Computed values

| Compound | Symmetry | System | Theory | Maximum host-atom displacement Δr_max [angstrom] |
|---|---|---|---|---|
| tetragonal rubidium uranate | I4/mmm | neutral interstitial rubidium, 35 atoms per supercell | DFT-PBEsol | 0.514 |
| monoclinic Zr₆C₅ | C2/m | neutral boron interstitial, 33 atoms per supercell | DFT-r2SCAN | 0.062 |
| CrB-type nickel monoboride | - | neutral boron vacancy defect, 24 atoms per supercell | DFT-r2SCAN | 0.099 |
| tetragonal BaMgIn₃ | I4mm | neutral carbon interstitial, 25 atoms per supercell | DFT-r2SCAN | 0.334 |
| monoclinic ScIn₆GaN₈ | C2/m | neutral interstitial nitrogen, 32 atoms per supercell | DFT-r2SCAN | 0.513 |